Sc2AsTe (R-3m, rhombohedral)
functional: PET-OMat-S (machine-learned potential)
volume of the unit cell (hexagonal axes, 12 atoms): 277.1 Å³

CsNaCl2 (R-3m, rhombohedral)
functional: PBE
volume of the unit cell (hexagonal axes): 388.6 Å³
number of formula units Z: 3